DFT results

orthorhombic Sn3HfO8 (space group #65) by HISS+SOC -> volume of the unit cell (24 atoms) 287.0 Å³
ε-iron(III) oxide-hydroxide by r2SCAN+U -> volume of the unit cell 66.64 Å³, number of formula units Z 2, volume per atom 8.330 Å³
TaWCN (space group Pmm2) by GGA-PBE -> volume of the unit cell (Z = 1) 43.07 Å³, volume per atom 10.77 Å³
Laves phase CsBi2 by GGA-PBE -> volume of the unit cell (24 atoms) 956.9 Å³
monoclinic Au2Al2SSe3 (space group #5) by r2SCAN meta-GGA -> volume of the unit cell (16 atoms) 378.4 Å³
trigonal BaV2PdO8 (space group #147) by GGA-PBEsol -> volume of the unit cell 168.1 Å³, number of atoms in the cell 12
triclinic Ni2SiO5 (space group #2) by r2SCAN+U -> volume of the unit cell (Z = 4) 310.4 Å³
hexagonal CaCuSb (space group #194) by AM05 -> volume of the unit cell 136.8 Å³, number of formula units Z 2
tetragonal InGaAsP (space group #115) by HSE06 hybrid DFT -> volume of the unit cell 194.0 Å³, number of formula units Z 2
monoclinic Pt5Ni4 (space group #12) by EAM (force field) -> volume of the unit cell 232.5 Å³, number of atoms in the cell 18
U5N4S (space group P63/mmc) by r2SCAN meta-GGA -> volume of the unit cell 319.2 Å³, number of formula units Z 2, volume per atom 15.96 Å³
CuPtSb (space group F-43m) by r2SCAN meta-GGA -> volume of the unit cell 226.3 Å³, number of atoms in the cell 12
monoclinic Mn4Co8Al2SnSi (space group #12) by GGA-PBEsol -> volume of the unit cell 366.8 Å³, number of atoms in the cell 32, volume per atom 11.46 Å³
cubic HfZrC2 (space group #227) by GGA-PBEsol -> volume of the unit cell (64 atoms) 799.7 Å³
rhombohedral CdPb (space group #166) by MACE-MPA-0 (machine-learned potential) -> volume of the unit cell (hexagonal axes) 169.0 Å³, number of atoms in the cell 6
cubic RhAsSe (space group #198) by r2SCAN meta-GGA -> volume of the unit cell 212.8 Å³, number of atoms in the cell 12
La4Al4SeS (space group C2/m) by HSE06 hybrid DFT -> volume of the unit cell 520.9 Å³, number of atoms in the cell 20
monoclinic TiSnSe2Te2 (space group #10) by HSE06+D3(BJ) -> volume of the unit cell (6 atoms) 152.1 Å³, volume per atom 25.36 Å³
LaIr2 (space group Fd-3m) by PBEsol+D3(BJ) -> volume of the unit cell (Z = 8) 432.2 Å³, volume per atom 18.01 Å³
monoclinic BaSnSb2S6 (space group #11) by r2SCAN meta-GGA -> volume of the unit cell 518.8 Å³, number of formula units Z 2, volume per atom 25.94 Å³
orthorhombic AgSn (space group #63) by GGA-PBEsol -> volume of the unit cell 171.3 Å³, number of atoms in the cell 8, volume per atom 21.42 Å³
trigonal Pb3SeTe2 (space group #164) by vdW-DF3-opt2 -> volume of the unit cell 195.5 Å³, number of formula units Z 1
trigonal LaYO3 (lanthanum yttriate) (space group #156) by WC -> volume of the unit cell 73.52 Å³, number of formula units Z 1, volume per atom 14.70 Å³
Ca3AuN (space group Pm-3m) by GGA-PBEsol -> volume of the unit cell 108.6 Å³, number of atoms in the cell 5, volume per atom 21.72 Å³